When Li6Mg6In6Te17Se (P1) is calculated with derived from HSE06, and from the study of doping limits (r2SCAN, against HSE06's band edges), the width of the Fermi-level window between the doping limits is 0.51 eV.